Computed values

Co2AlGe in Fm-3m by r2SCAN meta-GGA → K_0 198 GPa
Ga2CdTe2Se2 in #5 by r2SCAN+rVV10 → K_0 37 GPa
alpha-Gd2S3 by r2SCAN meta-GGA → K_0 80 GPa
Al6PdGe2 in #189 by r2SCAN meta-GGA → K_0 89 GPa
PtNb4 in #12 by MACE-MPA-0 (machine-learned potential) → K_0 214 GPa
CuPd2V in #123 by HSE06 hybrid DFT → K_0 177 GPa
ordered Mg0.5Cd0.5Te in #123 by HISS → K_0 54 GPa
InPbSnI7 in #8 by PET-OMAD-S (machine-learned potential) → K_0 14 GPa
Pb3CuRu4O14 in R-3m by DFT (PBEsol) → K_0 171 GPa
VSbS4 in #12 by r2SCAN+rVV10 → K_0 39 GPa
Cu5Bi2B4O14 in #2 by r2SCAN meta-GGA → K_0 64 GPa
Na2UO4 in P2/m by r2SCAN+rVV10 → K_0 43 GPa
Al2RhV2 in #139 by r2SCAN meta-GGA → K_0 179 GPa
TiSrH4 in #166 by HISS → K_0 76 GPa
ordered TaW0.2Mo0.8 in #123 by EAM (force field) → K_0 222 GPa
GeI2Br2 in #15 by r2SCAN+rVV10 → K_0 8 GPa
C15 BiAu2 by r2SCAN meta-GGA → K_0 111 GPa
CsBrF4 in Immm by r2SCAN+rVV10 → K_0 24 GPa
Al4Sc2C5 in #166 by r2SCAN meta-GGA → K_0 168 GPa
Al3Ir2Lu in #191 by DFT (PBEsol) → K_0 158 GPa
GaZrFe2 in #51 by r2SCAN meta-GGA → K_0 128 GPa
RbAlO2 in Fd-3m by r2SCAN meta-GGA → K_0 101 GPa
Al5IrNiSr in #44 by r2SCAN meta-GGA → K_0 80 GPa
Ni2CaGeAs in #107 by r2SCAN meta-GGA → K_0 98 GPa